Computed values

Task: estimate the r2SCAN+D3(BJ)-ATM result for BrClSr in R$\bar{3}$m, No. 166 (-0.5% equibiaxial strain in (11$\bar{2}$0)).
Answer: mean electronic relative permittivity 2.938 and long-wavelength refractive index (mean over directions) 1.714

Task: estimate the r2SCAN meta-GGA result for CdO$_{8}$Sn$_{3}$Zn in Cm, No. 8.
Answer: mean electronic relative permittivity 3.950 and long-wavelength refractive index (mean over directions) 1.987

Task: estimate the r2SCAN meta-GGA result for Br$_{6}$LaRb$_{3}$ in C2/m, No. 12.
Answer: mean electronic relative permittivity 2.576 and long-wavelength refractive index (mean over directions) 1.605

Task: estimate the DFT-LDA result for B4 magnesium oxide.
Answer: mean electronic relative permittivity 3.041, long-wavelength refractive index (mean over directions) 1.744 and birefringence (extraordinary less ordinary index) 0.031
Experimentally, MgO (Fm-3m) has a refractive index of 1.736 (mean index). Experimentally, MgO (phase not stated) has an electronic permittivity of 2.95 (square of refractive index, labelled sodium D line).

Q: What does r2SCAN meta-GGA give for vacancy-ordered double perovskite cesium hafnium bromide?
A: The mean electronic relative permittivity is 3.138, the long-wavelength refractive index (mean over directions) is 1.772 and the birefringence (extraordinary less ordinary index) is 0.000.

Q: What does GGA-PBEsol give for Pb$_{4}$S$_{4}$SeZn in R3m, No. 160 (remark: doubtful)?
A: The mean electronic relative permittivity is 7.953 and the long-wavelength refractive index (mean over directions) is 2.820.

Q: What does AK13 give for ZnTe (zinc telluride) in P6$_{3}$mc, No. 186?
A: The mean electronic relative permittivity is 6.977 and the long-wavelength refractive index (mean over directions) is 2.641.
Experimentally, ZnTe (sphalerite, F-43m) has an electronic permittivity of 7.28. Experimentally, ZnTe (zincblende, F-43m) has a refractive index of 2.8 (at 1030 nm).

Task: estimate the GGA-PBEsol result for Ba$_{3}$Lu$_{4}$O$_{9}$ in R32, No. 155 (-2% equibiaxial strain in (0001)).
Answer: mean electronic relative permittivity 4.469, long-wavelength refractive index (mean over directions) 2.114 and birefringence (extraordinary less ordinary index) 0.069

Q: What does r2SCAN meta-GGA give for ordered CdSiP$_{1.5}$Sb$_{0.5}$ in C2, No. 5 (lattice parameters set to Cd$_{2}$Si$_{2}$P$_{3}$As values) (remark: doubtful)?
A: The mean electronic relative permittivity is 10.82 and the long-wavelength refractive index (mean over directions) is 3.289.

Task: estimate the GGA-PBEsol result for AlGaN$_{6}$Sc$_{4}$ in Amm2, No. 38 (remark: doubtful).
Answer: mean electronic relative permittivity 11.09 and long-wavelength refractive index (mean over directions) 3.330

Q: What does GGA-PBEsol give for LiAgAt2 in P3m1 (remark: doubtful)?
A: The mean electronic relative permittivity is 5.213 and the long-wavelength refractive index (mean over directions) is 2.283.

Task: estimate the r2SCAN meta-GGA result for IrLiS$_{2}$ in R$\bar{3}$m, No. 166.
Answer: mean electronic relative permittivity 9.551 and long-wavelength refractive index (mean over directions) 3.091

Task: estimate the r2SCAN+D3(BJ)-ATM result for CaCdHf$_{2}$O$_{6}$ in Imm2, No. 44.
Answer: mean electronic relative permittivity 4.377 and long-wavelength refractive index (mean over directions) 2.092

Q: What does EV93 give for ordered Ba$_{3}$Mg$_{0.5}$Zn$_{0.5}$O$_{4}$ in R32, No. 155?
A: The mean electronic relative permittivity is 4.045, the long-wavelength refractive index (mean over directions) is 2.011 and the birefringence (extraordinary less ordinary index) is 0.004.

Task: estimate the AM05 result for CaCl$_{4}$CsRb in I4mm, No. 107.
Answer: mean electronic relative permittivity 2.507, long-wavelength refractive index (mean over directions) 1.583 and birefringence (extraordinary less ordinary index) 0.002

Task: estimate the GGA-PBEsol result for ordered Zn$_{0.5}$Hg$_{0.5}$O in C2/c, No. 15 (-1.5% equibiaxial strain in (001)) (remark: doubtful).
Answer: mean electronic relative permittivity 7.155 and long-wavelength refractive index (mean over directions) 2.675

Task: estimate the r2SCAN meta-GGA result for AgBaS$_{2}$SeY in Cmcm, No. 63.
Answer: mean electronic relative permittivity 5.943 and long-wavelength refractive index (mean over directions) 2.438

Q: What does GGA-PBEsol give for Al$_{2}$As$_{3}$Ga$_{4}$P$_{3}$ in P$\bar{4}$m2, No. 115 (remark: doubtful)?
A: The mean electronic relative permittivity is 10.85 and the long-wavelength refractive index (mean over directions) is 3.294.

Task: estimate the GGA-PBEsol result for KNaAu2Te2 in Amm2 (on the lattice of KNaAu2Se2).
Answer: mean electronic relative permittivity 7.915 and long-wavelength refractive index (mean over directions) 2.813

Q: What does GGA-PBEsol give for CsGaSe$_{2}$ in C2/c, No. 15?
A: The mean electronic relative permittivity is 4.582 and the long-wavelength refractive index (mean over directions) is 2.141.

Q: What does GGA-PBEsol give for Ag$_{3}$Cs$_{2}$NaRb$_{2}$S$_{4}$ in Fmm2, No. 42 (lattice parameters set to Cs$_{2}$Rb$_{2}$K$_{3}$NaS$_{4}$ values) (remark: doubtful)?
A: The mean electronic relative permittivity is 5.208 and the long-wavelength refractive index (mean over directions) is 2.282.

Task: estimate the GGA-PBEsol result for MgPbSSe in R3m, No. 160 (+2.4% axial strain in the [0001] direction) (remark: doubtful).
Answer: mean electronic relative permittivity 10.08 and long-wavelength refractive index (mean over directions) 3.175

Q: What does r2SCAN+D3(BJ)-ATM give for β-aluminum titanate (-2.4% axial strain in the [010] direction)?
A: The mean electronic relative permittivity is 3.849 and the long-wavelength refractive index (mean over directions) is 1.962.
When unstrained Al2TiO5 (orthorhombic, Cmcm) is measured, the refractive index is 1.98 (at 589 nm, least principal value).

Q: What does GGA-PBEsol give for Rb3LuSc2Po6 in C2/m (remark: doubtful: it relaxed to a cell whose proportions differ from the given one's by over 8%)?
A: The mean electronic relative permittivity is 9.471 and the long-wavelength refractive index (mean over directions) is 3.078.